DFT results

At the HSE06+D3 level, tetragonal CHN (space group #107) (at 1 GPa) shows a cell length a of 4.192 angstrom, a lattice parameter c of 4.218 angstrom, a ρ of 1.211 g cm⁻³, a mean nearest-neighbour distance of 1.105 angstrom, a d_min(C–first shell) of 1.083 angstrom and a maximum first-shell C–neighbour separation r_max of 1.149 angstrom. In the lab, CHN (phase I (tetragonal, high-temperature), I4mm) at ambient pressure shows a = 4.63, c = 4.34 Å (diffraction).